Calculated properties

Q: What does r2SCAN with HSE06 band edges give for a Cl dopant on an O site in orthorhombic aluminum molybdate (site 8d at 0.17 0.14 0.19) (remark: further charges may be stable)?
A: The (+1/0) thermodynamic transition level above the valence band edge is 3.58 eV and the donor ionization energy (+1/0) is 1.71 eV.

Q: What does r2SCAN with HSE06 band edges give for a Pt dopant on a Zr site in polar orthorhombic zirconia?
A: The (+2/+1) thermodynamic transition level above the valence band edge is 0.66 eV, the (+2/+1) thermodynamic transition level below the conduction band edge is 4.83 eV, the (+1/0) thermodynamic transition level above the valence band edge is 1.22 eV, the donor ionization energy (+1/0) is 4.27 eV, the acceptor ionization energy (0/−1) is 2.85 eV and the (0/−1) thermodynamic transition level below the conduction band edge is 2.65 eV.

Task: estimate the r2SCAN with HSE06 band edges result for the Ag vacancy in AlAgGe2O6 (C2/c) (remark: further charges may be stable).
Answer: acceptor ionization energy (0/−1) 1.37 eV and (0/−1) thermodynamic transition level below the conduction band edge 1.87 eV

Q: What does r2SCAN with HSE06 band edges give for the O vacancy in BeZn3O4 (Pmn21) (site 4b at 0.22 0.68 0.6) (remark: further charges may be stable)?
A: The (+2/0) thermodynamic transition level above the valence band edge is 1.89 eV and the (+2/0) thermodynamic transition level below the conduction band edge is 1.59 eV.

Task: estimate the DD-RSH-CAM result for a Si dopant on an Al site in AlGaO3 (Pna21) (site 4a at 0.18 0.47 0.2) (remark: further charges may be stable).
Answer: (+1/−1) thermodynamic transition level above the valence band edge 6.73 eV and (+1/−1) thermodynamic transition level below the conduction band edge 0.27 eV

Q: What does r2SCAN+rVV10 with HSE06 band edges give for In vacancy in CdIn2GeAs4 (I-42m) (remark: further charges may be stable)?
A: The (+1/0) thermodynamic transition level above the valence band edge is 0.46 eV and the donor ionization energy (+1/0) is 0.00 eV.

Q: What does HSE06 give for a Na dopant on a Ba site in PbCl2-type barium fluoride (remark: further charges may be stable)?
A: The acceptor ionization energy (0/−1) is 1.16 eV and the (0/−1) thermodynamic transition level below the conduction band edge is 7.96 eV.

Task: estimate the r2SCAN result for an interstitial Pt atom in amorphous La40O60 (at.%) (mean over sites) (remark: the same calculation in HSE06 failed its lab check; a learned potential made the glass).
Answer: (+4/+3) thermodynamic transition level above the valence band edge 0.33 eV, (+3/+2) thermodynamic transition level above the valence band edge 0.39 eV, (+2/+1) thermodynamic transition level above the valence band edge 1.87 eV, (+1/0) thermodynamic transition level above the valence band edge 0.95 eV, acceptor ionization energy (0/−1) 3.13 eV and (+4/+2) thermodynamic transition level above the valence band edge 0.36 eV

Q: What does HSE06 give for an interstitial H atom next to a Sn dopant on an In site in InGaZnO4 (IGZO) (P2/m) (an ordered alloy) (remark: at or just beyond a band edge in HSE06)?
A: The (+2/0) thermodynamic transition level above the valence band edge is 3.24 eV and the (+2/0) thermodynamic transition level below the conduction band edge is -0.26 eV.

Q: What does r2SCAN+rVV10 with HSE06 band edges give for a Bi interstitial in BiSr4I5 (C2/m) (remark: further charges may be stable)?
A: The (+2/+1) thermodynamic transition level above the valence band edge is 0.57 eV, the (+2/+1) thermodynamic transition level below the conduction band edge is 1.42 eV, the (+1/−1) thermodynamic transition level above the valence band edge is 0.67 eV, the (+1/−1) thermodynamic transition level below the conduction band edge is 1.31 eV, the (−1/−3) thermodynamic transition level above the valence band edge is 1.77 eV and the (−1/−3) thermodynamic transition level below the conduction band edge is 0.21 eV.

Task: estimate the r2SCAN with HSE06 band edges result for the O vacancy in triclinic samarium borate (site 2i at 0.03 0.03 0.77) (remark: further charges may be stable; 4f levels left out).
Answer: (+2/0) thermodynamic transition level above the valence band edge 4.06 eV, (+2/0) thermodynamic transition level below the conduction band edge 2.91 eV, acceptor ionization energy (0/−1) 5.71 eV, (0/−1) thermodynamic transition level below the conduction band edge 1.25 eV, (−1/−2) thermodynamic transition level above the valence band edge 5.82 eV and (−1/−2) thermodynamic transition level below the conduction band edge 1.15 eV

Task: estimate the HSE06 result for a Si dopant on a Ga site in GaCa6N5 (P63/mcm).
Answer: (+1/0) thermodynamic transition level above the valence band edge 1.60 eV and donor ionization energy (+1/0) 0.03 eV

Q: What does HSE06 give for interstitial H in LiGaSi2O6 (C2/c) (remark: The perfect crystal gains by a distortion that a defect or a carrier set off in another calculation, so it is probably unstable at 0 K, and these numbers are for the undistorted form)?
A: The (+1/−1) thermodynamic transition level above the valence band edge is 4.89 eV and the (+1/−1) thermodynamic transition level below the conduction band edge is 1.62 eV.

Task: estimate the r2SCAN+rVV10 with HSE06 band edges result for a vanadium dopant on a Ga site in ordered Ga0.5Al0.5Sb (R3m).
Answer: acceptor ionization energy (0/−1) 0.83 eV and (0/−1) thermodynamic transition level below the conduction band edge 0.22 eV

Q: What does r2SCAN+rVV10 with HSE06 band edges give for an Al dopant on a B site in h-boron nitride (P63/mmc) (remark: further charges may be stable)?
A: The (+1/0) thermodynamic transition level above the valence band edge is 0.59 eV and the donor ionization energy (+1/0) is 4.93 eV.

Q: What does PBE0 give for the N vacancy next to a Ti dopant on a Si site in beta-silicon nitride (P63/m)?
A: The (+3/+1) thermodynamic transition level above the valence band edge is 0.70 eV, the (+1/0) thermodynamic transition level above the valence band edge is 2.24 eV, the acceptor ionization energy (0/−1) is 3.21 eV, the (−1/−2) thermodynamic transition level above the valence band edge is 4.32 eV and the (−2/−3) thermodynamic transition level above the valence band edge is 5.95 eV.